Simulation summary

AlFeGaIn2NO6 (P6_3mc, no. 186) by r2SCAN+U → density 6.01 g/cm³, energy above competing phases 68 meV/atom
melt-quenched amorphous HfO2-Al2O3-SiO2 (19.9 mol% SiO2 and 10.5 mol% Al2O3, balance HfO2) by r2SCAN+rVV10 (remark: a learned potential made the glass) → density 7.227 g/cm³, Young's modulus 129.172 GPa, mean coordination of the cations 5.637, mean bond length 2.003 Å, formation energy -3.479 eV/atom
ZrTiMn4 (P63mc) by DFT (PBEsol) → density 7.66 g/cm³, energy above competing phases 14 meV/atom, states at Fermi level 1.38 per eV per atom
Ti3Cu2Au (P4mm) by r2SCAN meta-GGA → density 8.53 g/cm³
IrS8Sn3 (R-3m, no. 166) by r2SCAN+rVV10 → density 5.14 g/cm³
AgBr6CuHgZn (P2, no. 3) by r2SCAN+rVV10 → density 5.33 g/cm³, energy above competing phases 40 meV/atom, cohesive energy 2.45 eV/atom
melt-quenched amorphous P2O5/CaO-doped SiO2 (11.7 mol% P2O5 and 10.1 mol% CaO) by r2SCAN+rVV10 (remark: a learned potential made the glass) → density 2.391 g/cm³, Young's modulus 59.404 GPa, mean coordination of the cations 4.182, mean bond length 1.699 Å, formation energy -2.861 eV/atom
Ca3Ga4Rh4 (I-43m, no. 217) by DFT (PBEsol) → density 6.24 g/cm³, energy above competing phases 36 meV/atom, states at Fermi level 0.38 per eV per atom